## Al<sub>2</sub>ZnAs<sub>2</sub>Te (space group Pca2<sub>1</sub>, orthorhombic)
HSE06 with spin-orbit coupling where it matters, at 300 K results
hole density-of-states effective mass (HSE06): 0.53 m_0

## B<sub>6</sub>P (space group R-3m, rhombohedral)
HSE06 with spin-orbit coupling where it matters, at 300 K results
hole density-of-states effective mass (HSE06): 0.64 m_0